With r2SCAN, we obtain for Sr2Ir5B4 (Fmmm) a real part of the dielectric function at 633 nm of 7.8 and a dielectric loss factor ε″ at 633 nm wavelength of 19.
Calculations on YbNiIn2 (Cmcm) with r2SCAN yield a real part of the dielectric function at 633 nm of 2.4 and a dielectric loss factor ε″ at 633 nm wavelength of 18.
Calculations on ordered Mg1.5Zn4.5Ag (Immm) with r2SCAN yield a real part of the dielectric function at 633 nm of -24 and a dielectric loss factor ε″ at 633 nm wavelength of 22.
Calculations on ScCu8Zn4 (I4/mmm) with r2SCAN yield a real part of the dielectric function at 633 nm of -14 and a dielectric loss factor ε″ at 633 nm wavelength of 11.
With r2SCAN+rVV10, we obtain for Sc5MgSb6 (C2/m) a real part of the dielectric function at 633 nm of 7.6 and a dielectric loss factor ε″ at 633 nm wavelength of 14.
Calculations on BaGa2Sn3 (P6/mmm) with r2SCAN yield a real part of the dielectric function at 633 nm of -23 and a dielectric loss factor ε″ at 633 nm wavelength of 20.
With r2SCAN, we obtain for Ca3Pd3Sn (Cmcm) a real part of the dielectric function at 633 nm of -5.8 and a dielectric loss factor ε″ at 633 nm wavelength of 8.9.
With r2SCAN, we obtain for CaYGa2 (Fm-3m) a real part of the dielectric function at 633 nm of 7.0 and a dielectric loss factor ε″ at 633 nm wavelength of 24.
With r2SCAN, we obtain for La5Pt4AuAl15 (I4mm) a real part of the dielectric function at 633 nm of -6.0 and a dielectric loss factor ε″ at 633 nm wavelength of 21.
Calculations on ZrPd6Zn5 (Cmmm) with r2SCAN yield a real part of the dielectric function at 633 nm of -0.68 and a dielectric loss factor ε″ at 633 nm wavelength of 25.
With r2SCAN+rVV10, we obtain for Au2SnTe3 (P-3m1) a real part of the dielectric function at 633 nm of -21 and a dielectric loss factor ε″ at 633 nm wavelength of 22.
With r2SCAN, we obtain for TbFe2Si2 (I4/mmm) a real part of the dielectric function at 633 nm of 1.8 and a dielectric loss factor ε″ at 633 nm wavelength of 15.
With r2SCAN, we obtain for Pd2PtAgB (P4/mmm) a real part of the dielectric function at 633 nm of -9.2 and a dielectric loss factor ε″ at 633 nm wavelength of 26.
Calculations on Sr2RhPd3As4 (P-4m2) with r2SCAN yield a real part of the dielectric function at 633 nm of -5.4 and a dielectric loss factor ε″ at 633 nm wavelength of 9.5.
With r2SCAN, we obtain for Mg10Ag3Au3 (P-62m) a real part of the dielectric function at 633 nm of -23 and a dielectric loss factor ε″ at 633 nm wavelength of 13.
Calculations on Zr2NiN (Cmcm) with r2SCAN yield a real part of the dielectric function at 633 nm of 0.27 and a dielectric loss factor ε″ at 633 nm wavelength of 16.
With r2SCAN, we obtain for SrMgAg2Au4 (R-3m) a real part of the dielectric function at 633 nm of -14 and a dielectric loss factor ε″ at 633 nm wavelength of 14.
With r2SCAN, we obtain for Au3Zn2Al2 (C2/m) a real part of the dielectric function at 633 nm of -10 and a dielectric loss factor ε″ at 633 nm wavelength of 18.
Calculations on Sc4BBr3Cl2 (C2/m) with r2SCAN yield a real part of the dielectric function at 633 nm of 4.8 and a dielectric loss factor ε″ at 633 nm wavelength of 7.1.
With r2SCAN, we obtain for CrRu4Al3 (I4/mmm) a real part of the dielectric function at 633 nm of 0.60 and a dielectric loss factor ε″ at 633 nm wavelength of 37.
Calculations on Zr2TiAuO (P4/mmm) with r2SCAN yield a real part of the dielectric function at 633 nm of -2.0 and a dielectric loss factor ε″ at 633 nm wavelength of 21.
Calculations on La3Mg3IrPt2 (P-62m) with r2SCAN yield a real part of the dielectric function at 633 nm of -7.5 and a dielectric loss factor ε″ at 633 nm wavelength of 15.
With r2SCAN, we obtain for SrNi2Al3 (Cmcm) a real part of the dielectric function at 633 nm of 1.1 and a dielectric loss factor ε″ at 633 nm wavelength of 14.
With r2SCAN, we obtain for YMg3Cu2 (P63/mmc) a real part of the dielectric function at 633 nm of -10 and a dielectric loss factor ε″ at 633 nm wavelength of 11.